DFT results

Within r²SCAN, NiMn4Fe3O8 (R-3m) is found to have a cell volume V (hexagonal axes) of 486.7 Å³ and a number of formula units Z of 3.
trigonal FeScGaAlN4 (P3m1) was studied in r²SCAN, where its cell volume V (Z = 2) equals 179.5 Å³.
Within SevenNet-0 (machine-learned potential), tetragonal TaVSi (P4/nmm) is found to have a volume of the unit cell of 88.01 Å³ and a number of formula units Z of 2.
Within GGA-PBEsol, Zr6C2O (P42/mnm) is found to have a unit-cell volume (18 atoms) of 292.8 Å³.
Within PET-OMat-S (machine-learned potential), B20 RuGe (P213) is found to have a unit cell volume of 117.0 Å³, a number of formula units Z of 4 and a volume per atom of 14.62 Å³.
monoclinic ordered HgSe0.75Te0.25 (Cm) was studied in LAK, where its volume of the conventional unit cell equals 529.1 Å³ and its number of atoms in the cell equals 16.
hexagonal NbC (niobium(IV) carbide) (P63/mmc) was studied in OFR2, where its conventional cell volume (Z = 6) equals 133.8 Å³.
tetragonal CaMgSbH (P4/nmm) was studied in GGA-PBEsol, where its cell volume equals 162.0 Å³ and its number of atoms in the cell equals 8.
Within TM, trigonal NaLiCdO2 (P3m1) is found to have a unit-cell volume (Z = 1) of 61.78 Å³.
zinc-blende ZnS (F-43m) was studied in PET-OMat-S (machine-learned potential), where its cell volume V equals 161.6 Å³, its number of formula units Z equals 4 and its volume per atom equals 20.21 Å³.
Within r²SCAN, tetragonal Ba2Gd2O5 (P4mm) is found to have a volume of the unit cell of 170.3 Å³ and a number of formula units Z of 1.
trigonal Ti3ReS7Te (P3m1) was studied in rVV10, where its cell volume V (12 atoms) equals 240.0 Å³.
Within r²SCAN+D3(BJ), hexagonal Xe (xenon) (P63/mmc) is found to have a volume of the conventional unit cell of 122.5 Å³ and a number of atoms in the cell of 2.
Ca2SeO (P4/mmm) was studied in PET-OMAD-S (machine-learned potential), where its cell volume V (Z = 1) equals 80.59 Å³.
tetragonal ordered Cs0.25Rb0.5K0.25H (P4/mmm) was studied in HSE, where its cell volume (8 atoms) equals 223.6 Å³.
cubic ZrIr4Zn (F-43m) was studied in SevenNet-l3i5 (machine-learned potential), where its unit cell volume (24 atoms) equals 404.3 Å³.
vacancy-ordered double perovskite cesium titanium(IV) iodide was studied in r²SCAN, where its unit cell volume equals 1576 Å³, its number of atoms in the cell equals 36 and its volume per atom equals 43.79 Å³.
Within GGA-PBEsol, Cs2NiTeO6 (P-3m1) is found to have a cell volume (10 atoms) of 180.8 Å³.
monoclinic BaPt2Sn2 (P21/m) was studied in r²SCAN, where its volume of the unit cell (Z = 2) equals 242.9 Å³.
Within GGA-PBEsol, orthorhombic W4Ru3Ir (Fmm2) is found to have a unit cell volume of 466.4 Å³ and a number of atoms in the cell of 32.
rhombohedral SmPaC2 (R-3m) was studied in r²SCAN, where its cell volume V (hexagonal axes, Z = 3) equals 207.8 Å³ and its volume per atom equals 17.32 Å³.
orthorhombic ZnCdSe2 (Cmmm) was studied in SevenNet-0 (machine-learned potential), where its conventional cell volume equals 449.0 Å³ and its number of formula units Z equals 4.
Within MS0, trigonal Ag2ZrF6 (P-31m) is found to have a unit cell volume of 144.4 Å³, a number of atoms in the cell of 9 and a volume per atom of 16.04 Å³.
monoclinic CoIr2Ge4 (C2/m) was studied in MACE-MPA-0 (machine-learned potential), where its volume of the unit cell (Z = 2) equals 220.5 Å³ and its volume per atom equals 15.75 Å³.